DFT results

Al2Os in P6222 by DFT (r2SCAN) → unit cell volume (Z = 3) 124.6 Å³
Pt5Rh2 in C2/m by PET-OMat-S (machine-learned potential) → cell volume (14 atoms) 212.1 Å³
In2CuSbSe2 in I-4m2 by HISS → unit cell volume (Z = 2) 331.8 Å³
NbZr in Pm-3m by DFT (LDA) → cell volume V (Z = 1) 38.21 Å³, volume per atom 19.10 Å³
MgCaLi2Br4Cl2 in P1 by DFT (r2SCAN) → conventional cell volume 247.7 Å³, number of formula units Z 1
Hf2AsN2 in C2/m by HSEsol → cell volume V (20 atoms) 342.8 Å³
ZrPdSi2 in P4/mmm by PET-OMat-S (machine-learned potential) → conventional cell volume 63.40 Å³, number of atoms in the cell 4
Ti2CaSrO6 in I-42m by mBEEF → unit cell volume 233.3 Å³, number of formula units Z 2